First-principles data

With r2SCAN, we obtain for Fe₃Al₄ (I4/mmm) a cell volume of 177.2 Å³ and a number of atoms in the cell of 14. With r2SCAN, we obtain for tetragonal Mo₂N a cell volume of 143.4 Å³ and a number of atoms in the cell of 12. With r2SCAN, we obtain for Sc₂InAl₂N₅ (C2/m) a cell volume (40 atoms) of 417.9 Å³. With r²SCAN+D3, we obtain for Os3C4O4I8 (C2/m) a cell volume of 1045 Å³, a number of formula units Z of 2 and a volume per atom of 27.51 Å³.